Task: estimate the DFT (PBEsol) result for Ag3Na2Br5 (C2/m).
Answer: static relative permittivity 11

Q: What does r2SCAN+U give for BaAg2PuCl8 (P-1)?
A: The net magnetic moment μ is 0.3 μ_B/atom.

Task: estimate the mBEEF result for GaKO2 (I-42d).
Answer: ΔEf -2.1 eV per atom

Q: What does GW (G₀W₀@r2SCAN) give for Nb2Se9 (P-1)?
A: The calculated VBM–CBM gap is 1.5 eV.